DFT results

At the hybrid DFT (HSE06) level, the Th_i defect in β-thorium tetrachloride (remark: From another starting structure this defect rearranged the whole cell, so a lower form exists, its energies are upper limits, and its levels may be wrong) shows a (4+/3+) CTL above the VBM of 2.43 eV, a (4+/3+) CTL below the CBM of 2.89 eV, a (3+/2+) CTL above the VBM of 2.92 eV, a (3+/2+) CTL below the CBM of 2.40 eV, a (2+/+) CTL above the VBM of 4.17 eV and a (2+/+) CTL below the CBM of 1.15 eV.
At the DFT (r2SCAN) level, ordered Cd0.2Hg0.4Zn0.4S [R3m, rhombohedral] shows a lattice constant a of 4.005 angstrom, a unit-cell edge length c of 50.07 angstrom, a ρ of 5.761 g/cm³ and a mean distance to the closest neighbouring atom of 2.431 angstrom.
At the M11-L level, Ag2S2Sr [I4_1/amd, tetragonal] shows an average electron effective mass of 0.43 m_e.
At the DFT (r2SCAN) level, S3YYb [Cmcm, orthorhombic] shows an average Yb Bader charge of 1.84 e, an average Y Bader charge of 2.04 e and an average S Bader charge of -1.29 e.
According to r2SCAN+rVV10, K4P3 [Cmcm, orthorhombic] has a Pugh ratio (K/G) of 1.57, a speed of longitudinal sound waves of 4.42 km s⁻¹, a shear sound velocity of 2.59 km s⁻¹, an average sound velocity of 2.87 km s⁻¹, a Debye temperature θD of 278 K and a lower limit of lattice thermal conductivity of 0.56 W/(m·K).
According to DFT (r2SCAN), La2RuSi3 [Fmmm, orthorhombic] (remark: metallic, and in good metals electrons carry most of the heat) has a Pugh ratio (K/G) of 2.25, a speed of longitudinal sound waves of 5.07 km s⁻¹, a shear sound velocity of 2.68 km s⁻¹, an average sound velocity of 2.99 km s⁻¹, a Debye temperature θD of 319 K and a lower limit of lattice thermal conductivity of 0.74 W/(m·K).
At the DFT (r2SCAN) level, 3R-molybdenum diselenide [R3m, rhombohedral] shows a fixed-lattice dE_VBM/dT at 300 K of 0.02 meV/K, a fixed-lattice zero-point renormalisation of the valence band edge of 5 meV and a valence band edge shift at 300 K (fixed lattice) of 9 meV.
At the r2SCAN+rVV10 level, C13H17BCl2N2 [Cc, monoclinic] shows a K0 of 11 GPa.
According to r2SCAN+U+rVV10 shifted to the HSE06 gap, C10H24CoN2O16S2 [P-1, triclinic] has a long-wavelength index of refraction of 1.68, a high-frequency dielectric constant of 2.82, a refractive index at 589 nm of 1.71, an optical birefringence (λ → ∞) of 0.283, an optical anisotropy Δn (589 nm) of 0.322 and an Abbe number of 29.
According to r2SCAN+SOC, Zr3Co6Ga2 [Im-3m] has a mL(Zr) with spins along the a direction of -0.004 Bohr magnetons and a mL(Co) with spins along the a direction of 0.066 Bohr magnetons.
According to r2SCAN with HSE06 band edges, the IrSi/α-Ga2O3(11-20) contact (remark: this method failed its lab check) has a Schottky barrier to the conduction band of 0.64 eV and a Schottky barrier to the valence band of 3.98 eV.
According to DFT (r2SCAN), ordered Ge0.7Sn0.3 [Imm2, orthorhombic] (remark: without LO-TO splitting) has a highest Γ-point phonon frequency of 266 cm-1.